{"compound": "SrHfAs₂", "space_group": "R3̄m, No. 166", "method": "RPA on RPBE's orbitals, for r2SCAN's lowest face", "RPA surface energy [J m⁻²]": 0.69}